DFT results

compound  symmetry  functional  result
Sc2Zn3Al  R-3m, #166  DFT (PBE)  unit cell volume (hexagonal axes) 931.5 Å³; number of atoms in the cell 54
In5GaN6  P31m, #157  DFT (PBEsol)  unit cell volume 176.5 Å³; number of atoms in the cell 12
AuCuGa2Te2Se2  C2  SOGGA  unit cell volume (16 atoms) 400.8 Å³
LaSc4Te6  Cmcm, #63  r2SCAN+rVV10  unit cell volume (Z = 4) 1226 Å³
YZrO2N  P63cm  r2SCAN meta-GGA  unit cell volume (30 atoms) 418.2 Å³
β-V2N  P-31m, #162  r2SCAN+rVV10  unit cell volume (9 atoms) 92.45 Å³
Ca3Mg3AlSi2  P-62m  r2SCAN meta-GGA  unit cell volume (9 atoms) 212.0 Å³
CrNb2O6  C2/m  r2SCAN+U  unit cell volume 224.5 Å³; number of atoms in the cell 18
Sr4In6O12Te  I-43m, #217  SevenNet-0 (machine-learned potential)  unit cell volume 1103 Å³; number of atoms in the cell 46
Fe3Ge  Pm-3m  BLYP  unit cell volume 50.77 Å³; number of formula units Z 1
pyrite-type PdS2  Pa-3  r2SCAN meta-GGA  unit cell volume 208.2 Å³; number of formula units Z 4
zinc-blende GaAs  -  r2SCAN meta-GGA  unit cell volume 183.2 Å³; number of formula units Z 4; volume per atom 22.89 Å³
Y2TaNbO8  Pnc2  MACE-MPA-0 (machine-learned potential)  unit cell volume 316.1 Å³; number of atoms in the cell 24
Li2SiSeO6  R3, #146  mBEEF  unit cell volume (hexagonal axes, Z = 3) 272.0 Å³
YScS3  Pnma, #62  r2SCAN meta-GGA  unit cell volume 426.0 Å³; number of formula units Z 4
CuPt-ordered Ga2AsSb  -  DFT (PBE)  unit cell volume (hexagonal axes) 323.0 Å³; number of atoms in the cell 12; volume per atom 26.92 Å³